Computed values

HSE06@PBE gives rock-salt BaS a theoretical E<sub>gap</sub> of 3.02 eV. As measured, it has a band gap of 3.78 eV.
HSE06 gives NaIO<sub>4</sub> in P2<sub>1</sub>/c, no. 14 a theoretical E<sub>gap</sub> of 2.99 eV.
r2SCAN predicts that YCoGa in Pnma, no. 62 has a maximum atomic magnetic moment μ<sub>max</sub> of 1.48 μB, a μ_0M_s of 0.00 T, a spin polarization ratio at the Fermi energy (absolute value) of 0.0 % and an energy gain of the FM state over the most stable alternative spin configuration of -90 meV per magnetic atom.
r²SCAN+rVV10 predicts that LuAl<sub>3</sub>C<sub>3</sub> in P6<sub>3</sub>/mmc, no. 194 has a density ρ of 5.75 g/cm3, a formation energy with respect to competing phases of -151 meV per atom and a cohesive energy of 6.05 eV atom⁻¹.
r²SCAN+rVV10 predicts that YTe5 in Cmcm has an atomic volume of 31.5 A^3/atom.
r2SCAN gives KNi<sub>3</sub>CoO<sub>8</sub> in R-3m, no. 166 (spin-paired calculation) a K<sub>0</sub> of 65 GPa.
r²SCAN+rVV10 gives CsZrBrCl<sub>6</sub> in P-1, no. 2 an atomic volume of 29.8 A^3/atom.
r2SCAN predicts that Ba<sub>2</sub>MnZnSb<sub>2</sub>F<sub>2</sub> in P-4m2, no. 115 has a VB1–VB2 splitting at the VBM of 0.34 eV, a minimum CB to CB+1 separation ΔE<sub>min</sub> around the CBM of 0.20 eV and a minimum splitting between the top two valence bands near the VBM of 0.00 eV.
PBE gives Zr<sub>2</sub>N<sub>2</sub>S in P-3m1, no. 164 a formation energy from the elements of -1.72 eV atom⁻¹.
r2SCAN gives Ni<sub>5</sub>Be<sub>2</sub>H<sub>2</sub> in P4/mmm, no. 123 a formation energy from the elements of -0.20 eV atom⁻¹.
HSE06 predicts that Cs<sub>3</sub>K(O<sub>2</sub>)<sub>2</sub> in Pm, no. 6 has a theoretical E<sub>gap</sub> of 3.13 eV.
DD-r²SCANH with spin-orbit coupling predicts that sulvanite-type Cu<sub>3</sub>TaS<sub>4</sub> in P-43m, no. 215 has an energy by which the lowest direct gap exceeds the band gap with the DD-r2SCANH functional of 0.54 eV.